Formula & Space group & Functional & ΔE$_{hull}$ [meV atom⁻¹] & Energy of cohesion [eV atom⁻¹] & Density of states at the Fermi level [per eV per atom] & Bare linear specific-heat coefficient γ$_{b}$ [mJ/(mol K²)] & ρ [g/cm3] \\
\hline
tetragonal GeNiZn & I4/mmm, tetragonal & r2SCAN meta-GGA & 32 & 3.51 & 0.38 & 2.67 & 7.43 \\